Computed values

When GaIn3Se4 (No. 156) is calculated with PET-OMat-S+D3(BJ) (machine-learned potential), the cell volume is 225.7 Å³ and the number of formula units Z is 1.

When WCaSr2N4 (No. 31) is calculated with r²SCAN, the unit cell volume is 296.6 Å³, the number of atoms in the cell is 16 and the volume per atom is 18.54 Å³.

We ran SevenNet-0 (machine-learned potential) on Zn3Cd3S4Se2 (No. 156) and found that its volume of the conventional unit cell (Z = 1) is 291.9 Å³.

When ZnHgCd2S4 (No. 8) is calculated with PET-OMat-S (machine-learned potential), the unit cell volume is 395.7 Å³ and the number of atoms in the cell is 16.

We ran r2SCAN+rVV10 on Ag2CuBr3 (P3m1) and found that its volume of the conventional unit cell (6 atoms) is 158.9 Å³.

When Ta5C3 (P63/mcm) is calculated with PET-OMat-S (machine-learned potential), the conventional cell volume is 202.5 Å³ and the number of formula units Z is 2.

When RuAl (P42/mmc) is calculated with optPBE-vdW, the volume of the unit cell is 115.0 Å³ and the number of atoms in the cell is 8.

When Ge2STe (No. 8) is calculated with PET-OMAD-S (machine-learned potential), the volume of the unit cell (8 atoms) is 184.4 Å³ and the volume per atom is 23.05 Å³.

When AgNaCl2 (No. 38) is calculated with PET-OMAD-S (machine-learned potential), the unit cell volume (8 atoms) is 176.3 Å³.

We ran r²SCAN on TiPt9In2 (P4/mmm) and found that its unit cell volume (Z = 1) is 189.5 Å³.

We ran GGA-PBEsol on Pt3Si (P4/nmm) and found that its conventional cell volume is 243.2 Å³ and its number of formula units Z is 4.

We ran r2SCAN+D4 on Au2InBi3 (P4/mmm) and found that its cell volume is 152.6 Å³ and its number of atoms in the cell is 6.

When Y2BiSb (P4/mmm) is calculated with MACE-MPA-0 (machine-learned potential), the unit cell volume (4 atoms) is 124.1 Å³.

When Cd4S3Se (No. 25) is calculated with MACE-MPA-0 (machine-learned potential), the cell volume V is 217.8 Å³ and the number of formula units Z is 1.

When MgCd2ZnSe4 (I-4) is calculated with GGA-PBE, the unit-cell volume is 443.2 Å³ and the number of atoms in the cell is 16.

When Ta3MoRu10Co2 (I4/mmm) is calculated with GGA-PBEsol, the unit cell volume (32 atoms) is 440.7 Å³.

We ran r²SCAN on BaBF5 (No. 31) and found that its conventional cell volume is 190.0 Å³ and its number of atoms in the cell is 14.

We ran TM on PtRh2Ir (No. 119) and found that its unit cell volume is 112.9 Å³ and its number of atoms in the cell is 8.

We ran r2SCAN+rVV10 on C10H16O10Zn (No. 2) and found that its unit cell volume is 311.2 Å³ and its number of formula units Z is 1.

We ran PET-MAD-S 1.6 (machine-learned potential) on TaTi3Si8 (No. 8) and found that its volume of the conventional unit cell (Z = 2) is 341.1 Å³.

We ran r²SCAN on InLuSe2 (No. 8) and found that its cell volume (Z = 2) is 221.3 Å³.

When Ca2RhBi2 (C2/m) is calculated with r2SCAN+rVV10, the cell volume (Z = 4) is 531.8 Å³.

When NbMoN2 (No. 187) is calculated with MACE-MPA-0 (machine-learned potential), the unit cell volume (Z = 1) is 42.13 Å³ and the volume per atom is 10.53 Å³.

We ran HSE on Ni2Hf3Ge4 (No. 12) and found that its unit-cell volume is 289.2 Å³ and its number of atoms in the cell is 18.